{"formula": "Sc3Pt", "sg": "Cmcm, #63", "xc": "DFT (r2SCAN)", "total ms (with SOC) [μB per formula unit]": 1.31}
{"formula": "Ni4Ir3Zn", "sg": "C2/m, #12", "xc": "DFT (r2SCAN)", "total ms (with SOC) [μB per formula unit]": 3.26}
{"formula": "Fr3Zn2F8", "sg": "R-3m", "xc": "DFT (r2SCAN)", "total ms (with SOC) [μB per formula unit]": 0.87}
{"formula": "HfCo2Sn2", "sg": "Pmmn, #59", "xc": "DFT (r2SCAN)", "total ms (with SOC) [μB per formula unit]": 0.69}
{"formula": "TlPu2O6", "sg": "P-31m, #162", "xc": "DFT (r2SCAN)", "total ms (with SOC) [μB per formula unit]": 6.70}
{"formula": "ZrSb", "sg": "Cmcm, #63", "xc": "DFT (r2SCAN)", "total ms (with SOC) [μB per formula unit]": 0.18}
{"formula": "Sc3NiSn2", "sg": "Pnma", "xc": "DFT (r2SCAN)", "total ms (with SOC) [μB per formula unit]": 0.67}
{"formula": "Ba4AuSe3", "sg": "Pm-3m, #221", "xc": "r2SCAN+rVV10", "total ms (with SOC) [μB per formula unit]": 0.66}